BiNi2GaO6 [R3] by DFT-PBEsol => unit cell volume (hexagonal axes, 30 atoms) 313.5 Å³
MnNi3 [P4/mmm] by MEAM (force field) => unit cell volume 45.20 Å³, number of formula units Z 1, volume per atom 11.30 Å³
AsCl9 [C2/c] by r²SCAN+D3 => unit cell volume 1208 Å³, number of atoms in the cell 40
Li2BaSrGa2N4 [P2_1] by DFT-r2SCAN => unit cell volume 281.6 Å³, number of formula units Z 2
MgPb [C2/m] by DFT-PBE => unit cell volume 213.6 Å³, number of atoms in the cell 8, volume per atom 26.70 Å³
HfPtCuIn [F-43m] by PET-OMat-S (machine-learned potential) => unit cell volume 276.4 Å³, number of formula units Z 4
Ga2TiO2 [P-1] by DFT-r2SCAN => unit cell volume 1142 Å³, number of atoms in the cell 80
Bi2VSbO8 [I-4] by DFT-PBEsol => unit cell volume 314.5 Å³, number of atoms in the cell 24, volume per atom 13.10 Å³
Pb7S5SeTe [R3m] by DFT-r2SCAN => unit cell volume (hexagonal axes, Z = 3) 1180 Å³, volume per atom 28.11 Å³
double perovskite Cs2NaLuCl6 by DFT-PBEsol => unit cell volume 1183 Å³, number of formula units Z 4
ordered Mg0.8Zn0.2Se [P2_1] by DFT-r2SCAN => unit cell volume 511.6 Å³, number of atoms in the cell 20, volume per atom 25.58 Å³
C2H7CoO8P [P2_1/c] by r²SCAN+U+rVV10 => unit cell volume 629.3 Å³, number of atoms in the cell 76
Pd3Zn7 [C2/m] by DFT-r2SCAN => unit cell volume (20 atoms) 279.0 Å³
ScWF6 [Fm-3m] by DFT-r2SCAN => unit cell volume 530.1 Å³, number of atoms in the cell 32, volume per atom 16.57 Å³
Zr4SiN5 [R-3m] by DFT-r2SCAN => unit cell volume (hexagonal axes, 30 atoms) 337.6 Å³
TlCuO [P4_1] by DFT-HSE06 => unit cell volume (Z = 4) 261.0 Å³
In2SnTe4 [I-4] by r²SCAN+rVV10 => unit cell volume 494.3 Å³, number of formula units Z 2, volume per atom 35.31 Å³
Ag2CdZrTe4 [I-42m] by TM => unit cell volume (16 atoms) 527.9 Å³
RaHfS3 [Pnma] by r²SCAN+rVV10 => unit cell volume (20 atoms) 502.2 Å³, volume per atom 25.11 Å³
LaIr [P6_3/mmc] by optB88-vdW => unit cell volume 103.9 Å³, number of atoms in the cell 4, volume per atom 25.98 Å³
HgAl2Se3 [C2/m] by r²SCAN+rVV10 => unit cell volume 640.1 Å³, number of atoms in the cell 24
BeSi2Sb2 [Cmc2_1] by r²SCAN+rVV10 => unit cell volume 933.2 Å³, number of formula units Z 8
Ni2CoTi3(PO4)6 [R3] by r²SCAN+U => unit cell volume (hexagonal axes, 108 atoms) 1293 Å³, volume per atom 11.97 Å³
MgIn2O4 [I4/mmm] by SevenNet-0 (machine-learned potential) => unit cell volume 170.7 Å³, number of atoms in the cell 14